Ca2ZrO4 [Pbam] was studied in r2SCAN+rVV10, where its conventional cell volume equals 183.5 Å³ and its number of formula units Z equals 2.

tetragonal Zn₄RbAs₃ [#123] was studied in DFT-r2SCAN, where its unit-cell volume (Z = 1) equals 179.4 Å³.

Within EAM (force field), orthorhombic Ni₄Pt [#71] is found to have a cell volume V of 113.8 Å³, a number of formula units Z of 2 and a volume per atom of 11.38 Å³.

Within r2SCAN+rVV10, hexagonal MnRbH₃ [#194] is found to have a volume of the unit cell of 280.6 Å³ and a number of formula units Z of 4.

Sr4Mg4Si3Ge [Pm] was studied in DFT (LDA), where its unit-cell volume equals 287.7 Å³ and its number of formula units Z equals 1.

Ni2CuSi [Fm-3m] was studied in DFT-r2SCAN, where its unit cell volume equals 171.7 Å³ and its number of atoms in the cell equals 16.

Within DFT-PBEsol, orthorhombic InLaOSe₂ [#39] is found to have a volume of the unit cell of 448.4 Å³ and a number of atoms in the cell of 20.

monoclinic Pt₂MgSi₂ [#12] was studied in r2SCAN+rVV10, where its cell volume (Z = 2) equals 163.5 Å³.

Within DFT (LDA), trigonal Ca₃SiSe [#156] is found to have a volume of the conventional unit cell of 134.9 Å³, a number of atoms in the cell of 5 and a volume per atom of 26.98 Å³.

rhombohedral Zn₄HgS₂Te₃ [#160] was studied in DFT-r2SCAN, where its volume of the unit cell (hexagonal axes) equals 782.2 Å³, its number of atoms in the cell equals 30 and its volume per atom equals 26.07 Å³.

hexagonal FeCo [#187] was studied in DFT (LDA) (remark: doubtful), where its unit-cell volume (2 atoms) equals 19.23 Å³.

orthorhombic Zn₁₀Pd₂Ca [#69] was studied in DFT-r2SCAN, where its cell volume (52 atoms) equals 818.0 Å³.

Within DFT-r2SCAN, tetragonal HgW₅Ta₂Ti [#129] is found to have a unit-cell volume of 609.5 Å³, a number of atoms in the cell of 36 and a volume per atom of 16.93 Å³.

Within MACE-MPA-0 (machine-learned potential), cubic SnCo₂Sc [#225] is found to have a unit cell volume (Z = 4) of 237.5 Å³ and a volume per atom of 14.85 Å³.

Within DFT-PBE, monoclinic Cd₃STe₂ [#8] is found to have a volume of the unit cell (24 atoms) of 774.9 Å³ and a volume per atom of 32.29 Å³.

Within r2SCAN+rVV10, orthorhombic CuPbCs₂Cl₅ [#36] is found to have a cell volume (36 atoms) of 1100 Å³.

Within MACE-MPA-0 (machine-learned potential), Li2NbBiO6 [R-3] is found to have a unit cell volume (hexagonal axes) of 357.0 Å³ and a number of formula units Z of 3.

tetragonal CuW₂Ti [#99] was studied in LAK (remark: doubtful: the pseudopotential, basis or grid may have caused an error), where its cell volume (4 atoms) equals 61.73 Å³.

Within MACE-MPA-0 (machine-learned potential), Sc2NbVO8 [Amm2] is found to have a conventional cell volume (24 atoms) of 338.9 Å³ and a volume per atom of 14.12 Å³.

triclinic Ru₇AlInPr₁₆Na₇O₄₈ [#2] was studied in DFT-r2SCAN, where its volume of the unit cell equals 1038 Å³ and its number of formula units Z equals 1.

Mo4AlGeC2 [P-6m2] was studied in DFT-PBEsol, where its unit cell volume (8 atoms) equals 104.5 Å³.

Within DFT-PBEsol, monoclinic wolframite-type CuWO4 [P2/c] (remark: not the ground state) is found to have a unit cell volume (12 atoms) of 128.3 Å³ and a volume per atom of 10.69 Å³.

Within DFT-PBEsol, tetragonal FeMn₃Y₂Si₄ [#115] is found to have a cell volume V (10 atoms) of 149.8 Å³.

Within PET-MAD-S 1.6 (machine-learned potential), hexagonal Ca₃BPO₃ [#194] is found to have a cell volume (16 atoms) of 263.1 Å³.